Calculated properties

Yb2O2CN2 [P-3m1], 300 K by r2SCAN meta-GGA => median speed of heat-carrying phonons along the highest-κ direction 2.0 km/s, τ_median of heat carriers along the axis of largest κ 10 ps
InCoSr2O5 [Cmc21], 300 K by r2SCAN+U => median group speed of heat-carrying modes in the direction of poorest heat conduction 2.2 km/s, median relaxation time of heat-carrying phonons along the lowest-κ direction 9.8 ps
UCu2Sr2S5 [C2/m], 300 K by r2SCAN meta-GGA => median speed of heat-carrying phonons along the highest-κ direction 1.7 km/s, τ_median of heat carriers along the axis of largest κ 7.9 ps
NaP2 [C2/m], 300 K by r2SCAN meta-GGA => median group speed of heat-carrying modes in the direction of poorest heat conduction 1.6 km/s, median relaxation time of heat-carrying phonons along the lowest-κ direction 4.0 ps